formula & space group & case & theory & remark & result \\
\hline
SnBi$_2$S$_4$ & Pnma & - & r2SCAN & - & average volume per atom 27.0 Å3/atom \\
Al$_5$GaAg & P4/mmm & - & rev-vdW-DF2 & doubtful: it includes the strain energy of another functional's geometry & formation enthalpy 0.05 eV atom⁻¹ \\
Ga$_4$Co$_5$Fe & P4/mmm & - & r2SCAN & - & electric field gradient (EFG) V$_{zz}$ at iron nuclei 1.79 ×10²¹ V/m²; Fe quadrupolar asymmetry parameter η$_Q$ 0.00 \\
CrI$_3$ & R$\bar{3}$ & temp. 600 K & r2SCAN+U+rVV10 & - & phonon frequency below which 50% of the heat is carried 33 cm-1; phonon frequency below which 90% of the heat is carried 84 cm-1 \\
BeFeSi & Pnma & - & HSE06 & - & theoretical band gap E$_g$ 1.58 eV \\
interface between Al$_3$Ca and Al$_2$O$_3$ & - & - & r2SCAN with HSE06 band edges & a learned potential made the glass; doubtful & p-type barrier height 4.97 eV \\
CoFeTa$_{10}$ & I4/mmm & - & vdW-DF2 & - & net spin moment 0.02 μ_B/atom \\
TaMnMgO$_6$ & P4$_2$nm & - & r2SCAN+U & - & plasma frequency 0.74 eV; rms electron group velocity at E$_F$ 0.83 ×10⁵ m/s; interconnect figure of merit ρλ 84.4 ×10⁻¹⁶ Ω m²; lowest Drude plasma frequency 0.23 eV; largest intraband plasma frequency 0.89 eV; ρλ product along the best axis 59.4 ×10⁻¹⁶ Ω m² \\
monoclinic HfO$_2$ & - & complex of Al on the Hf site and Zr on the Hf site (Al$_{Hf}$–Zr$_{Hf}$) & HSE06 & - & binding energy ((Al$_{Hf}$–Zr$_{Hf}$)$^{×}$ formed from Al$_{Hf}^{×}$ + Zr$_{Hf}^{×}$, energy released on pairing) 0.01 eV; binding energy ((Al$_{Hf}$–Zr$_{Hf}$)′ formed from Al$_{Hf}$′ + Zr$_{Hf}^{×}$, energy released on pairing) 0.03 eV \\
Bi2Sn3Te2S4 & R-3m & - & G0W0 from HSE06 with spin-orbit coupling & - & E$_{inv}$ (G0W0, negative for inverted bands) -0.03 eV; G0W0 class margin 0.03 eV; lasting inversion energy from one-shot GW 0.00 eV \\
CuErS$_2$ & Pnma & missing S atom (V$_{S}$), 4c site (0.3, 0.25, 0.26) & r2SCAN with HSE06 band edges & further charges may be stable & zero-phonon line (ZPL) for hole capture at q = +1 1.40 eV; Franck–Condon shift for hole capture at charge +1 0.76 eV; average vibrational quantum for hole capture by a center of charge +1 17 meV; S (Huang–Rhys, lower bound) for h⁺ capture at q = +1 44.3; classical energy barrier for hole capture by multiphonon emission at charge +1 0.14 eV; photoluminescence peak energy for radiative recombination of a valence-band hole with the defect in charge state +1 0.65 eV \\
MgBaF$_4$ & Cmc2$_1$ & O on the F site (O$_{F}$), position 4a, x/a = 0, y/b = 0.48, z/c = 0.35 & HSE06 & - & E(+2/+1) - E$_{VBM}$ 0.32 eV; E$_{CBM}$ - E(+2/+1) 9.00 eV; E(+1/0) - E$_{VBM}$ 2.01 eV; E$_{CBM}$ - E(+1/0) 7.31 eV; E(0/-1) - E$_{VBM}$ 4.37 eV; E$_{CBM}$ - E(0/-1) 4.94 eV \\